DFT results

Formula	Space group	Method	Result
C34H20CaO8	P-1	r2SCAN+rVV10 shifted to the HSE06 gap	refractive index at 589 nm for light polarized at 41° to a 1.54; principal refractive index at 589 nm (38° from b) 1.83; refractive index at 589 nm at 20° to the c axis 1.98
Rb3NdDy2S6	C2/m	r2SCAN+rVV10 shifted to the HSE06 gap	index of refraction at 589 nm for light polarized perpendicular to the ab-plane 2.18; nb(589 nm) 2.29; refractive index along the a axis at 589 nm 2.29
NaScIn2F6	R3m	r2SCAN shifted to the HSE06 gap	RI at 589 nm (polarization ⊥ c) 1.86; n (E ∥ c, λ = 589 nm) 1.85
Ba4BiPO	I4mm	r2SCAN shifted to the HSE06 gap + spin-orbit coupling	RI at 589 nm (polarization ⊥ c) 3.32; n (E ∥ c, λ = 589 nm) 3.52